{"formula": "fcc Fe", "xc": "MS2", "volume of the conventional unit cell [Å³]": 47.50, "number of atoms in the cell": 4}